{"formula": "Fe2Ir3", "sg": "R-3m, rhombohedral", "xc": "PBEsol", "DOS near EF (about ±0.2 eV) [states/eV per atom]": 1.097, "spin polarization around the Fermi energy [%]": 7.13, "highest spin moment of any atom [μB]": 2.337}
{"formula": "HfWVTe6", "sg": "P3m1, trigonal", "xc": "MN15-L", "DOS near EF (about ±0.2 eV) [states/eV per atom]": 0.488, "spin polarization around the Fermi energy [%]": 44.35, "highest spin moment of any atom [μB]": 2.034}
{"formula": "TiPd2", "sg": "I4/mmm", "case": "-3% uniaxial strain along [001], other dimensions held", "xc": "PBEsol", "DOS near EF (about ±0.2 eV) [states/eV per atom]": 0.680, "Fermi velocity averaged over the Fermi surface [10⁵ m/s]": 3.274, "strain energy [meV atom⁻¹]": 11.75, "uniaxial normal stress (compression negative) [GPa]": -8.959}
{"formula": "BaZrPt", "sg": "P4/nmm, tetragonal", "xc": "BLYP", "DOS near EF (about ±0.2 eV) [states/eV per atom]": 1.050}
{"formula": "(100) SrMgHfPt2 surface", "sg": "I-4m2, tetragonal", "case": "8.7 Å film", "xc": "LDA", "DOS near EF (about ±0.2 eV) [states/eV per atom]": 0.765}
{"formula": "Ba2AgCu", "sg": "R3m, rhombohedral", "case": "-3% biaxial strain in the (11-20) plane, other dimensions held", "xc": "PBEsol", "DOS near EF (about ±0.2 eV) [states/eV per atom]": 0.658, "Fermi velocity averaged over the Fermi surface [10⁵ m/s]": 3.828, "strain energy [meV atom⁻¹]": 9.037, "⟨σ∥⟩ (tension positive) [GPa]": -1.395}
{"formula": "BaSr3SnGe3", "sg": "Pmm2, orthorhombic", "xc": "r2SCAN+SOC", "DOS near EF (about ±0.2 eV) [states/eV per atom]": 0.301}
{"formula": "Mo2CoB2", "sg": "Immm, orthorhombic", "xc": "r2SCAN", "DOS near EF (about ±0.2 eV) [states/eV per atom]": 0.519}
{"formula": "NbCrCo", "sg": "Imma, orthorhombic", "case": "at 6 GPa", "xc": "BEEF-vdW", "DOS near EF (about ±0.2 eV) [states/eV per atom]": 1.406}
{"formula": "LaPtAlGe", "sg": "Cmcm, orthorhombic", "case": "+1% uniaxial strain along [010]", "xc": "TM", "DOS near EF (about ±0.2 eV) [states/eV per atom]": 0.611}
{"formula": "MoIr7", "sg": "Fm-3m, cubic", "xc": "PBEsol", "DOS near EF (about ±0.2 eV) [states/eV per atom]": 0.809, "G_VRH [GPa]": 239.3, "E_Hill [GPa]": 592.9, "second-order elastic constant C11 [GPa]": 633.2, "second-order elastic constant C12 [GPa]": 250.1, "second-order elastic constant C44 [GPa]": 277.8}
{"formula": "IrCo2NiGa4", "sg": "R-3m, rhombohedral", "xc": "HSE06", "DOS near EF (about ±0.2 eV) [states/eV per atom]": 0.241, "spin polarization around the Fermi energy [%]": 3.18, "highest spin moment of any atom [μB]": 1.621}